Simulation summary

When AuAsF6 in F-43m is calculated with r²SCAN, the zz component of the Au electric-field-gradient tensor in its principal axis system is 0.00 ×10²¹ V/m², the zz component of the As electric-field-gradient tensor in its principal axis system is 0.00 ×10²¹ V/m², the zz component of the F electric-field-gradient tensor in its principal axis system is 18.3 ×10²¹ V/m² and the ηQ(F) is 0.31.

When BaH2 (barium hydride) in Pnma is calculated with r²SCAN, the zz component of the Ba electric-field-gradient tensor in its principal axis system is 5.40 ×10²¹ V/m², the ηQ(Ba) is 0.83, the modulus of the barium nuclear quadrupole coupling e²Qq/h is 30.8 MHz and the highest-frequency Ba NQR line is 17.1 MHz.

We ran r2SCAN+rVV10 on C8H11Cl2O2PPd in P-1 and found that its zz component of the P electric-field-gradient tensor in its principal axis system is -8.37 ×10²¹ V/m² and its ηQ(P) is 0.80.

We ran r²SCAN on LaPd7Zn5 in Imm2 and found that its zz component of the La electric-field-gradient tensor in its principal axis system is -4.99 ×10²¹ V/m², its ηQ(La) is 0.59, its modulus of the lanthanum nuclear quadrupole coupling e²Qq/h is 24.9 MHz and its highest-frequency La NQR line is 5.13 MHz.

When GdAt2Cl in C2/m is calculated with r2SCAN+rVV10, the zz component of the Cl electric-field-gradient tensor in its principal axis system is -3.65 ×10²¹ V/m², the ηQ(Cl) is 0.56, the modulus of the chlorine nuclear quadrupole coupling e²Qq/h is 7.21 MHz and the highest-frequency Cl NQR line is 3.79 MHz.

When MoRhPd2 in P4mm is calculated with r²SCAN, the zz component of the Mo electric-field-gradient tensor in its principal axis system is 0.94 ×10²¹ V/m², the ηQ(Mo) is 0.00, the modulus of the molybdenum nuclear quadrupole coupling e²Qq/h is 0.502 MHz, the highest-frequency Mo NQR line is 0.151 MHz, the zz component of the Rh electric-field-gradient tensor in its principal axis system is 3.97 ×10²¹ V/m² and the ηQ(Rh) is 0.00.

We ran r²SCAN on CeHf3O8 in P-1 and found that its zz component of the Ce electric-field-gradient tensor in its principal axis system is 14.9 ×10²¹ V/m² and its ηQ(Ce) is 0.22.

We ran r²SCAN on Sc4Rh3Pd in R-3m and found that its zz component of the Pd electric-field-gradient tensor in its principal axis system is -0.48 ×10²¹ V/m², its ηQ(Pd) is 0.00, its modulus of the palladium nuclear quadrupole coupling e²Qq/h is 7.72 MHz and its highest-frequency Pd NQR line is 2.32 MHz.

When Ba2Pt2Ga in C2/c is calculated with r²SCAN, the zz component of the Ba electric-field-gradient tensor in its principal axis system is 14.1 ×10²¹ V/m², the ηQ(Ba) is 1, the modulus of the barium nuclear quadrupole coupling e²Qq/h is 80.7 MHz, the highest-frequency Ba NQR line is 46.6 MHz, the zz component of the Ga electric-field-gradient tensor in its principal axis system is -2.91 ×10²¹ V/m² and the ηQ(Ga) is 0.29.

When TlMnPuBr6 in P-31c is calculated with r2SCAN+U, the zz component of the Br electric-field-gradient tensor in its principal axis system is -12.3 ×10²¹ V/m², the ηQ(Br) is 0.32, the modulus of the bromine nuclear quadrupole coupling e²Qq/h is 91.8 MHz and the highest-frequency Br NQR line is 46.7 MHz.

When CaBr4 in P-1 is calculated with r2SCAN+rVV10, the zz component of the Ca electric-field-gradient tensor in its principal axis system is 1.29 ×10²¹ V/m², the ηQ(Ca) is 0.30, the modulus of the calcium nuclear quadrupole coupling e²Qq/h is 1.27 MHz and the highest-frequency Ca NQR line is 0.269 MHz.

When BaMg4Ag4 in I4/m is calculated with r²SCAN, the zz component of the Ba electric-field-gradient tensor in its principal axis system is 7.73 ×10²¹ V/m², the ηQ(Ba) is 0.00, the modulus of the barium nuclear quadrupole coupling e²Qq/h is 44.1 MHz, the highest-frequency Ba NQR line is 22.1 MHz, the zz component of the Mg electric-field-gradient tensor in its principal axis system is 1.09 ×10²¹ V/m² and the ηQ(Mg) is 0.13.